DFT results

- MnAuBr₆ (C2/m): r2SCAN+U+rVV10 shifted to the HSE06 gap refractive index at long wavelengths 2.64, electronic permittivity 6.99, refractive index at 589 nm 3.21, birefringence at long wavelengths 0.672, birefringence at 589 nm 2.098, onset of direct absorption at 1 per μm 1.42 eV
- Cs₂AgCl₅ (I4mm): r2SCAN+rVV10 shifted to the HSE06 gap refractive index at long wavelengths 2.46, electronic permittivity 6.07, birefringence at long wavelengths 0.742, birefringence at 589 nm 0.049, onset of direct absorption at 1 per μm 1.27 eV
- C₁₂H₄₄Cl₆N₆O₄ (P-1): r2SCAN+rVV10 shifted to the HSE06 gap refractive index at long wavelengths 1.61, electronic permittivity 2.58, refractive index at 589 nm 1.62, birefringence at long wavelengths 0.025, birefringence at 589 nm 0.026, Abbe number 59
- C₁₃H₁₀Br₂N₂O (P2₁2₁2): r2SCAN+rVV10 shifted to the HSE06 gap refractive index at long wavelengths 1.82, electronic permittivity 3.33, refractive index at 589 nm 1.88, birefringence at long wavelengths 0.273, birefringence at 589 nm 0.307, Abbe number 22
- Li₄Ho₃YS₈ (R-3m): r2SCAN shifted to the HSE06 gap refractive index at long wavelengths 2.32, electronic permittivity 5.39, refractive index at 589 nm 2.44, birefringence at long wavelengths 0.094, birefringence at 589 nm 0.115, Abbe number 15
- BaLa3Mn4O10 (Cc): r2SCAN+U shifted to the HSE06 gap refractive index at long wavelengths 2.30, electronic permittivity 5.28, refractive index at 589 nm 1.66, birefringence at long wavelengths 0.362, birefringence at 589 nm 0.673, onset of direct absorption at 1 per μm 1.72 eV
- Rb₂AgGdF₆ (Fm-3m): r2SCAN shifted to the HSE06 gap refractive index at long wavelengths 1.49, electronic permittivity 2.22, refractive index at 589 nm 1.50, Abbe number 71, onset of direct absorption at 1 per μm 5.84 eV, computed onset above band gap 1.32 eV
- Cs₄NpO₅ (I4/m): r2SCAN+rVV10 shifted to the HSE06 gap refractive index at long wavelengths 1.82, electronic permittivity 3.30, refractive index at 589 nm 1.85, birefringence at long wavelengths 0.047, birefringence at 589 nm 0.047, Abbe number 33
- C₅H₉NO (P2₁/c): r2SCAN+rVV10 shifted to the HSE06 gap refractive index at long wavelengths 1.63, electronic permittivity 2.65, refractive index at 589 nm 1.64, birefringence at long wavelengths 0.169, birefringence at 589 nm 0.183, Abbe number 55
- NaTl2NpCl6 (C2/m): r2SCAN+rVV10 shifted to the HSE06 gap refractive index at long wavelengths 1.84, electronic permittivity 3.38, refractive index at 589 nm 1.88, birefringence at long wavelengths 0.040, birefringence at 589 nm 0.049, Abbe number 28
- Ba3MgTiWO9 (P63mc): r2SCAN shifted to the HSE06 gap refractive index at long wavelengths 2.06, electronic permittivity 4.26, refractive index at 589 nm 2.11, birefringence at long wavelengths 0.016, birefringence at 589 nm 0.017, Abbe number 29
- BaAgScSe₃ (P2₁/m): r2SCAN+rVV10 shifted to the HSE06 gap refractive index at long wavelengths 2.66, electronic permittivity 7.09, refractive index at 589 nm 2.96, birefringence at long wavelengths 0.077, birefringence at 589 nm 0.177, onset of direct absorption at 1 per μm 2.06 eV
- Rb3K(TeO3)2 (P-3m1): r2SCAN shifted to the HSE06 gap refractive index at long wavelengths 1.70, electronic permittivity 2.90, refractive index at 589 nm 1.74, birefringence at long wavelengths 0.083, birefringence at 589 nm 0.095, Abbe number 29
- TlCdCrF₆ (Imma): r2SCAN+U shifted to the HSE06 gap refractive index at long wavelengths 1.63, electronic permittivity 2.66, refractive index at 589 nm 1.65, birefringence at long wavelengths 0.024, birefringence at 589 nm 0.026, Abbe number 49
- Cs₂AgCmBr₆ (Fm-3m): r2SCAN+rVV10 shifted to the HSE06 gap refractive index at long wavelengths 1.80, electronic permittivity 3.22, refractive index at 589 nm 1.83, Abbe number 37, onset of direct absorption at 1 per μm 5.03 eV, computed onset above band gap 0.88 eV
- Rb4Ac3InO8 (R-3m): r2SCAN shifted to the HSE06 gap refractive index at long wavelengths 1.87, electronic permittivity 3.51, refractive index at 589 nm 1.92, birefringence at long wavelengths 0.075, birefringence at 589 nm 0.088, Abbe number 24
- LiSbAt₄ (C2/m): r2SCAN+rVV10 shifted to the HSE06 gap refractive index at long wavelengths 2.98, electronic permittivity 8.88, refractive index at 589 nm 3.91, birefringence at long wavelengths 0.072, birefringence at 589 nm 0.683, onset of direct absorption at 1 per μm 1.65 eV
- RbTlGeOSe2 (C2/m): r2SCAN+rVV10 shifted to the HSE06 gap refractive index at long wavelengths 2.29, electronic permittivity 5.22, refractive index at 589 nm 2.45, birefringence at long wavelengths 0.227, birefringence at 589 nm 0.269, Abbe number 9.4
- Ca₄HgBr₈ (C2/m): r2SCAN+rVV10 shifted to the HSE06 gap refractive index at long wavelengths 1.81, electronic permittivity 3.26, refractive index at 589 nm 1.85, birefringence at long wavelengths 0.019, birefringence at 589 nm 0.023, Abbe number 28
- ReTe2 (P-1): r2SCAN+rVV10 shifted to the HSE06 gap refractive index at long wavelengths 3.77, electronic permittivity 14.2, refractive index at 589 nm 4.63, birefringence at long wavelengths 0.635, birefringence at 589 nm 1.372, onset of direct absorption at 1 per μm 1.30 eV
- Rb4Nd3ErO8 (R-3m): r2SCAN shifted to the HSE06 gap refractive index at long wavelengths 1.85, electronic permittivity 3.42, refractive index at 589 nm 1.88, birefringence at long wavelengths 0.077, birefringence at 589 nm 0.083, Abbe number 37
- CsNaTiO₃ (Cmcm): r2SCAN shifted to the HSE06 gap refractive index at long wavelengths 1.86, electronic permittivity 3.45, refractive index at 589 nm 1.89, birefringence at long wavelengths 0.092, birefringence at 589 nm 0.098, Abbe number 36